Computed values

Crystal	Space group	Functional	Result
C10H24Br6Ga2P2	P-1	r2SCAN+rVV10	effective hole mass 17° away from the [110] direction 1.0 m0; effective hole mass 18° away from the [1−10] direction 4.3 m0; effective hole mass along the ab-plane normal 35 m0
Cs3PrEr2Te6	C2/m	r2SCAN+rVV10	mh* along a 0.38 m0; b-axis hole effective mass 0.39 m0; effective hole mass along the ab-plane normal 2.7 m0
Na6PdP2	R-3m	r2SCAN meta-GGA	hole effective mass mh* in the (001) plane 1.3 m0; c-axis hole mass mh,c 2.9 m0
C15H12ClFN2O5	P-1	r2SCAN+rVV10	hole effective mass at 15 degrees from the crystallographic a direction 16 m0; hole mass 12° off the c-axis 39 m0